At the r²SCAN+rVV10 level, RbTbSe₂ [R3̄m, #166] shows a constant-volume heat capacity (Cv, 50 K) of 46.8 J/(mol K), a constant-volume heat capacity (Cv, 100 K) of 79.2 J/(mol K), a constant-volume heat capacity (Cv, 200 K) of 94.0 J/(mol K), a constant-volume heat capacity (Cv, 298 K) of 97.2 J/(mol K), a constant-volume heat capacity (Cv, 600 K) of 99.2 J/(mol K) and a constant-volume heat capacity (Cv, 1000 K) of 99.6 J/(mol K).
According to r2SCAN, Ag5MgSbO6 [P-31c] has a constant-volume heat capacity (Cv, 50 K) of 77 J/(mol K), a constant-volume heat capacity (Cv, 100 K) of 142 J/(mol K), a constant-volume heat capacity (Cv, 200 K) of 228 J/(mol K), a constant-volume heat capacity (Cv, 298 K) of 269 J/(mol K), a constant-volume heat capacity (Cv, 600 K) of 308 J/(mol K) and a constant-volume heat capacity (Cv, 1000 K) of 318 J/(mol K).
According to r²SCAN+U+rVV10, bismuth manganese oxynitrate (Bi3Mn4O12(NO3)) [P312, #149] has a constant-volume heat capacity (Cv, 50 K) of 87 J/(mol K), a constant-volume heat capacity (Cv, 100 K) of 179 J/(mol K), a constant-volume heat capacity (Cv, 200 K) of 322 J/(mol K), a constant-volume heat capacity (Cv, 298 K) of 412 J/(mol K), a constant-volume heat capacity (Cv, 600 K) of 518 J/(mol K) and a constant-volume heat capacity (Cv, 1000 K) of 550 J/(mol K).
At the r2SCAN level, Ba₂MgH₆ [P3̄m1, #164] shows a constant-volume heat capacity (Cv, 50 K) of 32.4 J/(mol K), a constant-volume heat capacity (Cv, 100 K) of 55.8 J/(mol K), a constant-volume heat capacity (Cv, 200 K) of 88.2 J/(mol K), a constant-volume heat capacity (Cv, 298 K) of 121.5 J/(mol K), a constant-volume heat capacity (Cv, 600 K) of 182.7 J/(mol K) and a constant-volume heat capacity (Cv, 1000 K) of 207.0 J/(mol K).